Ga0.938Fe0.062As (F-43m), random substitutional alloy | r²SCAN | mean magnitude of m_s(Fe) inside atomic spheres 3.43 Bohr magnetons